Simulation summary

At the r2SCAN-L level, β-CoAl shows a magnetic moment of 0.00 μB/formula unit.

According to r2SCAN+rVV10, ZnPtTeO₆ (#163) has a magnetic moment of 0.00 μB per formula unit.

According to r2SCAN0, LiRuO₃ (#14) (remark: doubtful; another spin order may be lower) has a net moment per formula unit of 1.0 μB.

At the DFT-r2SCAN level, Cs₂KRuF₆ (#225) shows a total magnetic moment of 1.0 μB per formula unit.

According to DFT-r2SCAN, WCrO₄ (#71) has a magnetic moment of 0.00 μB/formula unit.

At the DFT-r2SCAN level, Ni3In2Ge (P6/mmm) (remark: the magnetic order is undecided) shows a magnetic moment of 0.47 μB/formula unit.

According to r2SCAN+rVV10, TlUS₃ (#62) has a total magnetic moment per formula unit of 0.00 μB.

At the DFT-r2SCAN level, Fe₃Rh₂Ir₃ (#123) shows a total spin moment of 0.00 μB per formula unit.

According to DFT-r2SCAN, Ba₄IrO₆ (#167) has a total magnetic moment of 0.00 μB per formula unit.

According to DFT-r2SCAN, Mo24AuSi7 (Im-3) has a total magnetic moment of 0.00 μB per formula unit.

According to DFT-r2SCAN, Nd2NiPdO5 (P41) (remark: 4f moments left out) has a net moment of 0.00 μB/formula unit.

According to r2SCAN+U, CoFe₂O₂F₄ (#14) has a net magnetic moment of 0.00 μB per formula unit.